Simulation summary

| Crystal | Space group | Case | Theory | Remark | Result |
|---|---|---|---|---|---|
| BaTi₂As₂ | I4/mmm, #139 | - | r2SCAN | - | magnetic moment per atom 0.00 Bohr magnetons per atom |
| Rb₂Ag₂ZrSe₃S | P1, #1 | - | r²SCAN+rVV10 shifted to the HSE06 gap | - | n(0) 2.28; optical dielectric constant 5.19; n at 589 nm 2.43; static electronic birefringence 0.052; double refraction for 589 nm light 0.061; Abbe number 10 |
| NaBi₂FeO₆ | R3, #146 | - | r²SCAN+U | with spin-orbit coupling | E_compound − E_competing phases 31 meV/atom |
| ordered Ba₀.₇₅Sr₀.₂₅TaIr | I4mm, #107 | - | PET-MAD-S 1.6 (machine-learned potential) | - | formation energy from the elements -0.42 eV atom⁻¹ |
| Ca2SCl2 | P-3m1 | - | rVV10 | - | conduction-band effective mass 0.66 mₑ |
| InₓRu₁₋ₓSb (x = 0.867) | F4̄3m, #216 | random substitutional alloy | r²SCAN+rVV10 | - | average nearest-neighbor distance d(In–Sb) 2.83 Å; average nearest-neighbor distance d(Ru–Sb) 2.54 Å |
| ZrSeTe | Cm, #8 | two-dimensional crystal, 1L | r²SCAN+rVV10 | doubtful: the gap is so narrow that the bands may be crossed or inverted | calculated Eg (direct) 0.064 eV |
| Ti₃Ru | Fm3̄m, #225 | - | SCAN | - | formation energy from the elements -0.42 eV atom⁻¹ |
| NiRhCuGe | F4̄3m, #216 | - | r2SCAN | - | optical dielectric constant (real part, 633 nm) -3.2; imaginary part of the dielectric constant at a wavelength of 633 nm 12 |
| Dy₂InGe₂ | P4/mbm, #127 | - | r2SCAN | - | D_calc 8.65 g cm⁻³; E_compound − E_competing phases 0 meV/atom; density of states at the Fermi level 0.45 per eV per atom |
| amorphous As25Si15Se37.8Te22.2 | - | - | a learned potential | - | mass density ρm 4.104 g cm⁻³; atomic density 30.468 atoms/nm³; average CN 2.574 |
| AlB₂P₂Sb | P3m1, #156 | - | PET-OMat-S (machine-learned potential) | - | frequency of the lowest Γ-point optical mode (negative values denote imaginary frequencies) 95.32 cm⁻¹ |